molybdenite (molybdenum(IV) sulfide) (space group P63/mmc, no. 194), P_S-Ti_Mo pair by r2SCAN meta-GGA (remark: P_S–Ti_Mo(-3) may not be converged) -> binding energy of the complex for (P_S–Ti_Mo)′′′ formed from P_S′ + Ti_Mo′′ (energy released on pairing) -1.24 eV
CeCs2Cl8 (space group C2/m, no. 12) by r2SCAN+rVV10 -> m_h at 14° to the (100) plane normal 4.0 m_e, hole effective mass along [010] 14 m_e, m_h* (14° from c) 18 m_e
CaGe3S4 (space group Pm) by r2SCAN+rVV10 -> Ca-site V_zz -1.94 ×10²¹ V/m², asymmetry parameter of the electric field gradient at Ca 0.90, absolute value of eQV_zz/h at the calcium nucleus 1.92 MHz, highest-frequency Ca NQR line 0.376 MHz
W9C4 (space group R32, no. 155) by r2SCAN meta-GGA -> first-neighbor distance r(W–C) 2.09 Å
Ni3Sn-type AlLa3 (space group P63/mmc, no. 194) by r2SCAN meta-GGA -> La 5d orbital occupancy per atom 2.3, occupied La 5d band centre relative to E_F -1.18 eV, La 4f orbital occupancy per atom 0.1, occupied La 4f band centre relative to E_F -0.82 eV, Al 3p orbital occupancy per atom 2.0, occupied Al 3p band centre relative to E_F -1.34 eV
BiAg3F6 (space group P21/c, no. 14) by r2SCAN shifted to the HSE06 gap -> photon energy at which the direct absorption coefficient reaches 1 μm⁻¹ 4.25 eV, calculated absorption onset energy minus bandgap 0.32 eV, photon energy at which the direct absorption coefficient reaches 10 μm⁻¹ 4.53 eV, α_dir(589 nm) 0.00 per μm, theoretical maximum power conversion efficiency of a 0.5 μm thick solar cell from direct absorption 0.0 %
In0.3125Al0.25Ga0.4375As/ZnTe on InAs0.25P0.75(110) by HSE06 with spin–orbit coupling (remark: this method failed a lab check: barrier for electrons) -> conduction band offset E_c(ZnTe) − E_c(In0.3125Al0.25Ga0.4375As) 1.29 eV
Ga3Hg3S3Te2Se (space group P31m, no. 157) by r2SCAN+D3(BJ) -> volume 25.1 Å³/atom
GaMgTm (11-21) surface (space group P-62m, no. 189), MgGa termination above Tm by r2SCAN meta-GGA -> work function 3.79 eV
Bi2Fe (101) surface (space group I4/mcm, no. 140), t_film = 8.7 Å by PBEsol+DMFT -> largest screened d-shell local moment in the paramagnetic phase 2.258 Bohr magnetons, largest instantaneous d-electron local moment 2.532 Bohr magnetons
AgNbO3/NaSbO3 heterostructure, coherently strained to (001)-oriented CaTiO3 by a dielectric-dependent hybrid with spin–orbit coupling (remark: this method failed a lab check: barrier for electrons) -> conduction band offset E_c(NaSbO3) − E_c(AgNbO3) -0.0565 eV
ordered Mg0.5Zn0.5Se (space group P3m1, no. 156), Li_Mg, at the chemical potential limit most favorable to the defect by r2SCAN+rVV10 with HSE06 band edges (remark: further charges may be stable) -> energy of defect formation with the Fermi level at the gap centre 0.18 eV
ordered Ga1.5Al0.5O3 (space group P-1, no. 2), F_O, 2i position, fractional coordinates 0.23, 0.33, 0.39 by HSE06 hybrid DFT (remark: further charges may be stable) -> ε(0/+) − E_v 4.59 eV, E_c − ε(0/+) 0.04 eV
V2GeN (space group P63/mmc, no. 194) by r2SCAN meta-GGA -> volume 11.6 Å³/atom
Ga4AuMg5 (space group P4/mmm, no. 123) by r2SCAN meta-GGA (remark: metallic, and in good metals electrons carry most of the heat) -> bulk/shear modulus ratio 4.48, longitudinal sound velocity 3.78 km/s, transverse wave speed c_T 1.57 km/s, average sound speed v_avg 1.77 km/s, Debye characteristic temperature 200 K, minimum lattice thermal conductivity 0.55 W/m-K
ordered Sn0.75Ge0.25O2 (space group Immm, no. 71) by r2SCAN for the defects, against the other code's G0W0 band edges -> p-type Fermi-level pinning energy relative to the G₀W₀ valence band maximum 1.26 eV, n-type doping limit below the G0W0 CBM -2.11 eV
In4CsCl5 (space group C2/m, no. 12) by r2SCAN+rVV10 -> first-neighbor distance r(In–Cl) 2.94 Å, first-neighbor distance r(Cs–Cl) 3.41 Å
a-AsSbTe (atomic ratio As:Sb:Te = 20:20:60) by a learned potential -> density (d) 5.794 g/cm^3, atomic density (N) 30.106 atoms/nm³, MCN 2.893
Ag2MgBa (space group Pmmn, no. 59) by r2SCAN meta-GGA -> unscreened intraband plasma energy 4.22 eV, lowest bare plasma energy over all polarisations 2.20 eV, lowest bulk plasmon energy 7.78 eV, localized surface plasmon resonance quality factor −ε_1/ε_2 at 633 nm 1.0, total solar absorptance of an opaque surface 31 %, daylight transmission at 10 nm thickness 44 %
hexagonal gallium(III) nitride, P_N-F_i pair by HSE06 hybrid DFT -> ε(+/3+) − E_v 0.95 eV, E_c − ε(+/3+) 2.25 eV, ε(-/+) − E_v 1.50 eV, E_c − ε(-/+) 1.70 eV
wurtzite beryllium sulphide by DD-RSH-CAM -> calculated energy band gap 5.29 eV; vs expt.: BeS (F-43m): band gap = 5.5 eV
TaInSr2O6 (space group I4/m, no. 87), Li_Sr by r2SCAN with HSE06 band edges (remark: The perfect crystal gains by a distortion that a defect or a carrier set off in another calculation, so it is probably unstable at 0 K, and these numbers are for the undistorted form) -> PL FWHM (300 K, electron capture, initial charge 0) 0.68 eV
ZnCdMg2S4 (space group R3m, no. 160) by DFT (PBEsol) -> min. optical phonon freq. at Γ (imag. as negative) 68.12 1/cm
TaEuBa2O6 (space group R-3, no. 148) by r2SCAN meta-GGA -> basal-plane hole effective mass 2.9 m_e, hole effective mass along the c axis 2.5 m_e